r2SCAN meta-GGA run on hexagonal NbRu₄Mo (P-6m2, hexagonal) finished: conventional cell volume = 87.84 Å³, number of atoms in the cell = 6
r2SCAN meta-GGA run on monoclinic Cu₆Zn₂Sn (C2/m, monoclinic) finished: conventional cell volume (Z = 2) = 237.8 Å³
PET-OMAD-S (machine-learned potential) run on trigonal SrMgCuSb₂ (P3m1, trigonal) finished: conventional cell volume (Z = 1) = 133.3 Å³, volume per atom = 26.67 Å³
r2SCAN+rVV10 run on Pb4STe3 (C2/m) finished: conventional cell volume = 511.6 Å³, number of atoms in the cell = 16
r2SCAN meta-GGA run on LaCo2Ge2 (P4/nmm) finished: conventional cell volume (Z = 2) = 171.2 Å³, volume per atom = 17.12 Å³
r2SCAN meta-GGA run on tetragonal CaTaIr₂Al (I-4m2, tetragonal) finished: conventional cell volume (Z = 2) = 192.5 Å³, volume per atom = 19.25 Å³
MACE-MPA-0 (machine-learned potential) run on delta-MoN (P6₃mc, hexagonal) finished: conventional cell volume (Z = 8) = 159.1 Å³
r2SCAN meta-GGA run on orthorhombic ScTa₂O₂N₃ (Cmcm, orthorhombic) finished: conventional cell volume (32 atoms) = 414.4 Å³
DFT (PBEsol) run on trigonal CoCuSnBi (P3m1, trigonal) finished: conventional cell volume (Z = 1) = 73.20 Å³
PET-OMat-S+D3(BJ) (machine-learned potential) run on monoclinic RhInBr₆ (C2, monoclinic) finished: conventional cell volume (Z = 2) = 460.2 Å³
MACE-MPA-0 (machine-learned potential) run on Hf2TiO6 (I4/mmm) finished: conventional cell volume = 187.4 Å³, number of atoms in the cell = 18
r2SCAN meta-GGA run on Bi6Cu2SiGeSe14 (P3) finished: conventional cell volume = 638.4 Å³, number of formula units Z = 1
r2SCAN+rVV10 run on Ge2STe (Pmn21) finished: conventional cell volume = 199.0 Å³, number of formula units Z = 2, volume per atom = 24.87 Å³
DFT (PBE) run on tetragonal Cd₃STe₂ (I-4m2, tetragonal) finished: conventional cell volume (Z = 2) = 391.0 Å³
r2SCAN meta-GGA run on orthorhombic CsLiHfS₃ (Cmcm, orthorhombic) finished: conventional cell volume = 582.7 Å³, number of formula units Z = 4
r2SCAN meta-GGA run on monoclinic Mg₂AuGa₂ (C2/m, monoclinic) finished: conventional cell volume (20 atoms) = 380.0 Å³